Nb3W3Mo2 (Immm, orthorhombic) was studied in r2SCAN, where its (ρλ)_max (worst transport axis) equals 10.5 ×10⁻¹⁶ Ω m².
Within r2SCAN, Mn3Si5 (P-4n2, tetragonal) is found to have a (ρλ)_max (worst transport axis) of 244 ×10⁻¹⁶ Ω m² and a current spin polarisation P of -100 %.
Within r2SCAN, Cu2RhSe2S (C2/m, monoclinic) is found to have a (ρλ)_max (worst transport axis) of 105 ×10⁻¹⁶ Ω m².
Y2Ga2Al (P4/mbm, tetragonal) was studied in r2SCAN, where its (ρλ)_max (worst transport axis) equals 19.2 ×10⁻¹⁶ Ω m².
Rh5ZnGa6 (Immm, orthorhombic) was studied in r2SCAN, where its (ρλ)_max (worst transport axis) equals 33.5 ×10⁻¹⁶ Ω m².
Zr2RuGa3 (P63/mmc, hexagonal) was studied in r2SCAN, where its (ρλ)_max (worst transport axis) equals 32.1 ×10⁻¹⁶ Ω m² and its current spin polarisation P equals 23 %.
Cu2NiGe (I4/mmm) was studied in r2SCAN, where its (ρλ)_max (worst transport axis) equals 11.5 ×10⁻¹⁶ Ω m².
Sc2ZrGa (P4/mmm) was studied in r2SCAN, where its (ρλ)_max (worst transport axis) equals 24.8 ×10⁻¹⁶ Ω m².
GdRu2P2 (I4/mmm, tetragonal) was studied in r2SCAN, where its (ρλ)_max (worst transport axis) equals 24.0 ×10⁻¹⁶ Ω m².
Within r2SCAN, NiAl (C2/m, monoclinic) is found to have a (ρλ)_max (worst transport axis) of 17.3 ×10⁻¹⁶ Ω m².
Zr3In3Al2 (P-62m, hexagonal) was studied in r2SCAN, where its (ρλ)_max (worst transport axis) equals 78.0 ×10⁻¹⁶ Ω m².
Within r2SCAN, CrFeCoGe (Imm2, orthorhombic) is found to have a (ρλ)_max (worst transport axis) of 31.0 ×10⁻¹⁶ Ω m².